We ran MACE-MPA-0 (machine-learned potential) on Ta3Ni (Pm-3n) and found that its volume of the conventional unit cell is 129.1 Å³ and its number of formula units Z is 2.

When BiP (bismuth monophosphide) (R3m) is calculated with DFT-LDA, the volume of the conventional unit cell (hexagonal axes, 6 atoms) is 146.9 Å³.

We ran r2SCAN+rVV10 on KMg₄As₃ (P4/mmm) and found that its volume of the conventional unit cell (8 atoms) is 200.3 Å³.

When Fe3Sb7O14Br2 (R3) is calculated with r2SCAN+U+rVV10, the volume of the conventional unit cell (hexagonal axes) is 1418 Å³ and the number of atoms in the cell is 78.

When Ni₈Al₃B (P422) is calculated with HSE, the volume of the conventional unit cell (12 atoms) is 133.2 Å³ and the volume per atom is 11.10 Å³.

We ran GGA-PBE on Ga6P3SbAs2 (C2) and found that its volume of the conventional unit cell (24 atoms) is 555.8 Å³ and its volume per atom is 23.16 Å³.

We ran GGA-PBEsol on Nb₂Ta₂VAl (C2/m) and found that its volume of the conventional unit cell (12 atoms) is 201.6 Å³.

When CoCu (P6₃/mmc) is calculated with GGA-PBE, the volume of the conventional unit cell is 45.67 Å³ and the number of atoms in the cell is 4.

When NaGe2H2(OH) (R-3m) is calculated with r2SCAN+rVV10, the volume of the conventional unit cell (hexagonal axes, 42 atoms) is 617.4 Å³.

We ran EAM (force field) on PdCu₂ (P3̄m1) and found that its volume of the conventional unit cell (3 atoms) is 39.27 Å³.

We ran DFT-LDA on ordered HgSe₀.₂Te₀.₈ (I4̄) and found that its volume of the conventional unit cell is 629.2 Å³ and its number of atoms in the cell is 20.

When Ba₂TaSnO₆ (P4/mmm) is calculated with DFT-LDA, the volume of the conventional unit cell (10 atoms) is 144.0 Å³.